First-principles data

Hf3C2N in P-3m1 was studied in SevenNet-0 (machine-learned potential), where its unit-cell volume (6 atoms) equals 73.68 Å³.
Within LDA, orthorhombic Li₃BiSe₄ in Cmmm is found to have a unit cell volume of 323.6 Å³ and a number of atoms in the cell of 16.
trigonal copper aluminum disulfide (CuAlS₂) in P3m1 was studied in r2SCAN, where its cell volume equals 65.72 Å³, its number of formula units Z equals 1 and its volume per atom equals 16.43 Å³.
AlGeO3 in P-31m was studied in r2SCAN, where its cell volume V (Z = 2) equals 116.5 Å³.